r2SCAN run on NbAgCs₂Se₄ [#70] finished: magnetic moment per formula unit = 0.00 μB
PBE run on Zn₂V₃C [#213] finished: total magnetic moment = 0.00 μB/formula unit
PBE+U run on wolframite-type iron(II) tungstate (remark: in its own antiferromagnetic order) finished: total spin moment per formula unit = 0.00 μB
PBEsol run on Cu₄MnSc₅ [#123] (remark: other calculations of this phase find no net moment) finished: total spin moment per formula unit = 1.31 μB
r2SCAN run on Ti4Cr2InSn [P-4m2] finished: magnetic moment = 0.89 μB/formula unit
r²SCAN+D4 run on GST124 [#160] finished: magnetic moment per formula unit = 0.00 μB
r2SCAN run on Ta₃S₄ [#176] finished: total magnetic moment = 0.00 μB/formula unit
r2SCAN run on W₄YB [#59] finished: net magnetic moment per formula unit = 0.00 μB
r2SCAN run on LaPrSn6 [Fm-3m] (remark: 4f moments left out) finished: total spin moment = 0.00 μB/formula unit
r²SCAN+U run on Na2LiTiCl6 [P1] finished: net moment per formula unit = 1.0 μB
PBEsol run on Cu₂OSe [#187] finished: total magnetic moment = 0.17 μB/formula unit
r2SCAN run on Ru₁₂Hf₄C₃ [#123] finished: magnetic moment = 0.00 μB/formula unit
RPBE run on manganese(II) selenide [#186] (remark: not the ground state) finished: net magnetic moment = 5.0 μB/formula unit
r2SCAN run on MgLiAs [#216] finished: net moment = 0.00 μB/formula unit
HSE06+D3 run on MgCaAsI [#156] finished: net magnetic moment = 0.00 μB/formula unit
r2SCAN run on lithium chloride [#136] finished: magnetic moment per formula unit = 0.00 μB
HSE06 run on RuMgN₂ [#122] finished: total magnetic moment = 0.00 μB/formula unit
r2SCAN run on RhCu2Be2 [P4/mmm] finished: net magnetic moment per formula unit = 0.00 μB
r2SCAN run on Mn₆TiGe₆ [#35] finished: total spin moment = 15.56 μB/formula unit
PBE run on SrScO3 [Pnma] finished: net moment per formula unit = 1.0 μB
r2SCAN run on Sn₂Pd [#140] finished: total spin moment = 0.00 μB/formula unit
r²SCANh run on CsTe₄ [#14] finished: net moment = 0.00 μB/formula unit
r2SCAN run on ZnBeGe2N4 [I-4] finished: magnetic moment per formula unit = 0.00 μB
r2SCAN run on Ag₄TlSe₃ [#123] finished: net magnetic moment per formula unit = 0.00 μB